| Formula | Space group | Case | Method | Remark | Result |
|---|---|---|---|---|---|
| Ag₃Au₃Sn₂ | C2/m | - | r²SCAN | - | DOS at EF 0.29 per eV per atom |
| Rb₂PdF₆ | Fm-3m | Ba_Rb defect | r2SCAN with HSE06 band edges | further charges may be stable; Its formation energy is below zero at every Fermi level, so either the crystal takes up this defect in bulk, or a competing phase that would limit it isn't listed | number of unpaired electrons in the +1 charge state 0.00; number of unpaired electrons in the 0 charge state 1 |